## Sc$_4$PtGe$_3$ (001) surface (Pmm2)
r2SCAN results
remark: on the first side of (001), next to Ge and Sc
r2SCAN N$_2$(g) dissociative chemisorption barrier: 0.97 eV
r2SCAN energy of N$_2$ fragments coadsorbed on neighboring sites: -0.75 eV